DFT results

| crystal | symmetry | case | functional | remark | result |
|---|---|---|---|---|---|
| K2Mg(H2P2O7)2·2H2O | P-1 | valence-band holes | HSE06+SOC | The holes are so heavy that they may hop rather than move in bands, which the calculation assumes | highest power factor over relaxation time (300 K) 3.3 ×10¹⁰ W/(m K² s); highest power factor over relaxation time (600 K) 2.7 ×10¹⁰ W/(m K² s); highest power factor over relaxation time (900 K) 2.4 ×10¹⁰ W/(m K² s) |
| CdSnSbP | I212121 | valence-band holes | HSE06+SOC | - | highest power factor over relaxation time (with a coefficient of at least 100 microvolt per K, 300 K) 4.4 ×10¹⁰ W/(m K² s); highest power factor over relaxation time (with a coefficient of at least 100 microvolt per K, 600 K) 17 ×10¹⁰ W/(m K² s); highest power factor over relaxation time (with a coefficient of at least 100 microvolt per K, 900 K) 38 ×10¹⁰ W/(m K² s) |
| Sr6HfO8 (strontium hafnium oxide) | Fm-3m | valence-band holes | r2SCAN+SOC | - | highest power factor over relaxation time (300 K) 33 ×10¹⁰ W/(m K² s); highest power factor over relaxation time (600 K) 38 ×10¹⁰ W/(m K² s); highest power factor over relaxation time (900 K) 40 ×10¹⁰ W/(m K² s) |
| Cu2HgSiSe2S2 | Fmm2 | CB electrons | r2SCAN+SOC | The undoped crystal's own electrons and holes change the coefficient by 10 μV/K or more up to 10¹⁸ per cm³ at 600 K and up to 10¹⁹ at 900 K, and the second set's often at heavier doping and lower temperature too. Those values hang on the gap, and on giving electrons and holes the same relaxation time. r2SCAN usually makes a gap too narrow. HSE06 gives these bands a gap of 1.30 eV | highest power factor over relaxation time (with a coefficient of at least 100 microvolt per K, 300 K) 1.5 ×10¹⁰ W/(m K² s); highest power factor over relaxation time (with a coefficient of at least 100 microvolt per K, 600 K) 13 ×10¹⁰ W/(m K² s) |
| ZnBeSe2 | P-4m2 | holes | r2SCAN+SOC | - | highest power factor over relaxation time (with a coefficient of at least 100 microvolt per K, 300 K) 6.5 ×10¹⁰ W/(m K² s); highest power factor over relaxation time (with a coefficient of at least 100 microvolt per K, 600 K) 25 ×10¹⁰ W/(m K² s) |
| gamma-lithium tetrathiophosphate | - | CB electrons | r2SCAN+SOC | - | highest power factor over relaxation time (300 K) 14 ×10¹⁰ W/(m K² s); highest power factor over relaxation time (600 K) 30 ×10¹⁰ W/(m K² s); highest power factor over relaxation time (900 K) 41 ×10¹⁰ W/(m K² s) |
| AgCu(BF4)2 | P-3m1 | valence-band holes | HSE06+SOC | The holes are so heavy that they may hop rather than move in bands, which the calculation assumes | highest power factor over relaxation time (300 K) 0.17 ×10¹⁰ W/(m K² s); highest power factor over relaxation time (600 K) 0.098 ×10¹⁰ W/(m K² s); highest power factor over relaxation time (900 K) 0.088 ×10¹⁰ W/(m K² s) |
| silver tetrathioarsenate | P-43n | CB electrons | r2SCAN+SOC | The undoped crystal's own electrons and holes change the coefficient by 10 μV/K or more up to 10¹⁸ per cm³ at 900 K, and the second set's often at heavier doping and lower temperature too. Those values hang on the gap, and on giving electrons and holes the same relaxation time. r2SCAN usually makes a gap too narrow. HSE06 gives these bands a gap of 1.38 eV | highest power factor over relaxation time (with a coefficient of at least 100 microvolt per K, 300 K) 1.9 ×10¹⁰ W/(m K² s); highest power factor over relaxation time (with a coefficient of at least 100 microvolt per K, 600 K) 5.4 ×10¹⁰ W/(m K² s) |